[r²SCAN+rVV10] Si2CN4(100) (Aea2)/Au(111) (Fm-3m) (remark: an idealized interface; this method failed its lab check): high-frequency (clamped-ion) inverse interface capacitance = -3.0 m²/F, interface contribution to EOT (frozen ions) = -1.0 angstrom